Simulation summary

| crystal | symmetry | method | result |
|---|---|---|---|
| ScPrSi | I4/mmm | PBE | cell volume V 297.8 Å³; number of atoms in the cell 12 |
| kesterite copper zinc germanium sulfide | I-4 | r2SCAN | cell volume V 296.5 Å³; number of atoms in the cell 16; volume per atom 18.53 Å³ |